DFT results

1. WRuB4 in Pmma, (011) slab: DFT (r2SCAN) surface energy per unit area 2.99 J/m^2
2. Zr3Co6AlIn2 in Immm: DFT (PBEsol) mixing enthalpy with respect to Fm-3m ZrCo2Al and Fm-3m ZrCo2In -0.164 meV per atom, ν_VRH 0.294, aggregate compressional wave velocity V_P 5.728 km s⁻¹, transverse sound velocity v_t of the polycrystalline aggregate 3.095 km s⁻¹, Debye temperature Θ_D from the average sound velocity 423.1 K
3. Ca3Ag4Sn2 in C2/m: DFT (r2SCAN) unscreened free-carrier plasma energy ħω_p 3.83 eV, lowest unscreened intraband plasma energy over electric-field directions 2.95 eV, lowest volume plasmon energy E_p 10.93 eV, localised surface plasmon Q factor (−ε_1/ε_2) for 633 nm light 0.19, solar energy absorption of an opaque layer 41 %, visible light transmittance of a 10 nm film 28 %
4. CuHg2AlS4 in I-42m: DFT (r2SCAN) lowest ω_opt(Γ) (< 0 if imaginary) 41.68 cm⁻¹
5. Pt3Ni in P4/mmm, +1.6% uniaxial strain along [001]: DFT (PBEsol) V/N 14.0 Å³/atom
6. Ti2Cu3Ag3 in Pmm2, +2.4% biaxial strain in the (001) plane: OFR2 DOS within ~0.2 eV of E_F 0.709 states/eV per atom
7. V2N in Pnnm: HSEsol calculated E_g 0.00 eV
8. La3Pt4Sb4 in Immm: DFT (r2SCAN) electronic density of states N(E_F) with SO coupling 0.31 per eV per atom
9. Ba2N in P-3m1: r2SCAN+rVV10 barium 5d density of states at the Fermi energy per eV per barium atom 0.64, nitrogen 2p density of states at the Fermi energy per eV per nitrogen atom 0.14
10. copper(II) niobate in P-1, at 300 K: DFT (r2SCAN) cubic anharmonic force as a percentage of the harmonic force at classical thermal displacements 15, four-phonon scattering as a percentage of all scattering of heat-carrying phonons 7, percentage of κ_lat carried by phonon coherences 4
11. InSb (110) [F-43m] grown on ZnAl2O4 (110) [Fd-3m]: r2SCAN+rVV10 W_sep 0.58 J/m^2, shortest nearest-neighbour distance across the interface 2.12 angstrom, interface dipole Δ -0.30 eV
12. LiSmGe in P-62m, p-type transport: r2SCAN + spin-orbit coupling (remark: The undoped crystal's own electrons and holes change the coefficient by 10 μV/K or more up to 10²⁰ per cm³ at 300 K, up to 10²⁰ at 600 K and up to 10²¹ at 900 K, and the second set's often at heavier doping and lower temperature too. Those values, of which some even have their sign reversed, hang on the overlap, and on giving electrons and holes the same relaxation time. r2SCAN can close a real gap. In the DFT code and without spin-orbit coupling, HSE06 gives these bands no gap) peak thermoelectric power factor per relaxation time at 300 K 11 ×10¹⁰ W/(m K² s), peak thermoelectric power factor per relaxation time at 600 K 33 ×10¹⁰ W/(m K² s), peak thermoelectric power factor per relaxation time at 900 K 46 ×10¹⁰ W/(m K² s)
13. Rb2Sn(IO3)6 in R-3, 119Sn Mössbauer spectrum: DFT (r2SCAN) isomer shift (IS) at the Sn site relative to CaSnO3 or SnO2 -0.01 mm/s, quadrupole splitting ΔE_Q of Sn 0.10 mm/s, Sn-site V_zz -1.22 ×10²¹ V/m², η of the EFG at Sn 0.00
14. Cs3Sr2PbBr9 in P-3m1: r2SCAN+rVV10 shifted to the HSE06 gap long-wavelength refractive index 1.76, ε_inf 3.10, n(589 nm) 1.80, birefringence Δn at long wavelengths 0.001, refractive-index anisotropy at 589 nm 0.001, Abbe no. 26
15. tripotassium hexafluorogallate in Fm-3m: r2SCAN+rVV10 shear elastic modulus 10 GPa, Young's modulus E 29 GPa
16. TcHICl6 in P1: r2SCAN+rVV10 Cl 3p orbital occupancy per atom 5.3, centre of gravity of the occupied Cl 3p states with respect to the top of the valence band -2.77 eV